First-principles data

Crystal, Space group, Case, observed, Functional, Result
L12 In3Sc, -, -, -, PET-OMAD-S (machine-learned potential), lowest ω_opt(Γ) (< 0 if imaginary) 89.85 cm⁻¹; isotropically averaged linear thermal expansion coefficient (TEC) at 300 K 15.30 ×10⁻⁶ K⁻¹; average Grüneisen parameter at 300 K 1.578; molar heat capacity at constant pressure and 300 K 99.08 J/(mol K); S(298.15 K) 167.32 J/(mol K)
LiO3RbSi, Cc, -, -, "a learned potential, harmonic, on a structure that the potential relaxed and DFT didn't", "upper-to-lower edge frequency ratio of the lowest phonon band gap (machine-learning potential, 1 if no gap) 1.03; vibrational zero-point energy calculated with a machine learning force field 78.9 meV per atom; harmonic lattice entropy at 298 K from ML force field phonons 118.8 J/(mol K)"
CuLa2RbSSe2Te, Cmcm, element: Cu, -, "a learned potential, harmonic, at constant volume, on a structure that the potential relaxed and DFT didn't", harmonic phonon heat capacity at 298 K calculated with a machine-learned potential 192.8 J/(mol K)
zinc-blende BP, F-43m, under 20 GPa, "BP (F-43m) at ambient pressure: linear thermal expansion coefficient = 2.9 10⁻⁶/K (293 K); BP (cubic, F-43m) at ambient pressure: standard entropy = 6.4 cal/(mol K) (298 K); BP (zincblende, F-43m) at ambient pressure: heat capacity = 30.25 J/(mol K) (298.15 K)", PBE, isotropically averaged linear thermal expansion coefficient (TEC) at 300 K 1.667 ×10⁻⁶ K⁻¹; average Grüneisen parameter at 300 K 0.551; molar heat capacity at constant pressure and 300 K 27.12 J/(mol K); S(298.15 K) 18.196 J/(mol K)